| Crystal | Symmetry | System | Theory | Remark | Result |
|---|---|---|---|---|---|
| SmZrF7 | P21 | - | r2SCAN | - | strongest Raman line 633 cm-1; strongest Raman line percent of area 27; strongest Raman line efficiency 14 ×10⁻⁹ per cm per sr; total Raman efficiency 54 ×10⁻⁹ per cm per sr; mean electronic permittivity 2.22 |
| SrAgAuGe | Cmcm | - | r2SCAN | - | volume 23.3 Å³/atom |
| KLaTe2 | R-3m | Ba_K center | r²SCAN+rVV10 with HSE06 band edges | - | transition level above valence band (+1/0) 2.14 eV; transition level below conduction band (+1/0) 0.06 eV |
| Zr2SiAsS2 | P-4m2 | - | r2SCAN | - | interband ε2 (3 eV) 12; interband ε2 (5 eV) 13 |
| ZrCu2Cd | Fm-3m | - | phonons alone in r²SCAN, at 300 K | - | mean free path of electrons at 300 K in r2SCAN, with any correction for spin-orbit coupling 10.0 nm; phonon-limited resistivity at 300 K in r2SCAN, with any correction for spin-orbit coupling 16.56 μΩ cm |
| PdUCl6 | C2/m | - | HSE06 | - | calculated least direct gap 1.82 eV |
| glassy SiAsTe (atomic ratio Si:As:Te = 15:21:64) | - | - | r²SCAN+rVV10 | a learned potential made the glass; its conductivities tend to be high | Cahill-Pohl minimum thermal conductivity at 300 K 0.23 W/(m K); Cahill-Pohl minimum thermal conductivity at high temperature 0.24 W/(m K); longitudinal speed of sound 2.16 km/s; transverse speed of sound 1.17 km/s |
| CaCr(PO4)2 | P-3 | - | r²SCAN+U | elastically unstable | density 3.45 g/cm³ |
| L10 MnIr | P4/mmm | dilute Sn solute | r2SCAN | it replaces Ir; with a chemical potential of -0.66 eV for the replaced atom | heat of solution from its element -0.03 eV |
| SrMg2InZn | I4mm | - | SCAN | - | volume 25.6 Å³/atom |
| TiSn2O6 | P42/mnm | V_O^{0} center, μ_O at the O-rich limit | r2SCAN | - | formation energy 4.28 eV |
| LiInZrBr6 | P-31c | - | r²SCAN+rVV10 | - | nearest neighbours (Zr–Br) 2.64 Å; nearest neighbours (Li–Br) 2.71 Å; nearest neighbours (In–Br) 3.19 Å |
| Sr5Rh | Pmma | - | r2SCAN | - | mean Bader basin volume (Sr) 40.7 Å³; mean Bader basin volume (Rh) 55.5 Å³ |
| Ca6Mg7 | R-3m | - | r2SCAN | - | elastic constant (C11) 53.6 GPa; elastic constant (C12) 18.2 GPa; elastic constant (C13) 13.6 GPa; elastic constant (C33) 49.7 GPa; elastic constant (C44) 11.3 GPa; elastic constant (C14) 1.6 GPa |
| FeCo2Sn3 | Pmma | - | r2SCAN | has imaginary modes; without LO-TO splitting | highest zone-center phonon 272 cm-1 |
| ScSiSe3 | R-3 | 2D form, 4 ML | r²SCAN+D3(BJ) | - | cleavage energy 0.33 J/m2 |